DFT (r2SCAN) run on tetragonal ordered Ba0.25Ca0.75Se [No. 123] finished: hole effective mass mh* harmonically averaged over directions = 0.451 m_0
rev-vdW-DF2 run on trigonal Hf3Br2Cl4 [No. 156], -2.25% biaxial strain in the (0001) plane finished: hole effective mass mh* harmonically averaged over directions = 0.538 m_0, average of the two in-plane principal stresses (tension taken as positive) = -4.135 GPa
DFT (r2SCAN) run on Gd2S3-type Y2O3 [No. 62], +1.6% biaxial strain in the (001) plane (remark: doubtful) finished: hole effective mass mh* harmonically averaged over directions = 1.324 m_0
DFT (r2SCAN) run on BaAlGaB2O7 [R3] (remark: doubtful) finished: hole effective mass mh* harmonically averaged over directions = 5.703 m_0
DFT (LDA) run on orthorhombic SrCaPb [No. 62], +1.2% shear strain between [010] and [001] (remark: doubtful: the gap is so narrow that the bands may be inverted) finished: hole effective mass mh* harmonically averaged over directions = 0.206 m_0
DFT (r2SCAN) run on Ga5AlP4As2 [P3m1] finished: hole effective mass mh* harmonically averaged over directions = 0.229 m_0
DFT (r2SCAN) run on Ga2Se3 [P61], on the lattice of Ga2S3 finished: hole effective mass mh* harmonically averaged over directions = 0.420 m_0
DFT (r2SCAN) run on Ga5Al2Sb7 [I-4m2], -1.2% uniaxial strain along [001] finished: hole effective mass mh* harmonically averaged over directions = 0.105 m_0, ΔE vs. the undeformed cell = 0.841 meV/atom, σ (uniaxial, tension positive) = -0.740 GPa
TASK run on tetragonal MgZn4S4Te [No. 119] finished: hole effective mass mh* harmonically averaged over directions = 0.500 m_0
DFT (r2SCAN) run on monoclinic BaSrNb4O12 [No. 10] (remark: doubtful) finished: hole effective mass mh* harmonically averaged over directions = 1.787 m_0
mBJ run on VNO [P21/c] finished: hole effective mass mh* harmonically averaged over directions = 0.946 m_0
SOGGA run on rhombohedral Ba2SrP2O8 [No. 166] finished: hole effective mass mh* harmonically averaged over directions = 2.213 m_0